amorphous Si65Al35 oxide by r2SCAN+rVV10 (remark: a learned potential made the glass) → mass density 2.412 g cm⁻³, tensile modulus 83.559 GPa, mean coordination of the cations 4.068, mean nearest-neighbour bond distance 1.678 angstrom, per-atom formation energy -3.001 eV/atom